Computed values

At the PET-OMat-S+D3(BJ) (machine-learned potential) level, Bi1 In2 Ni4 Sb1 Ti4 [I-4] shows a frequency of the lowest Γ-point optical mode (negative values denote imaginary frequencies) of 89.24 1/cm.

According to HSE12s, Li2Cu [I4/mmm] (on the lattice of Ag2Cu) has a frequency of the lowest Γ-point optical mode (negative values denote imaginary frequencies) of 213.1 1/cm.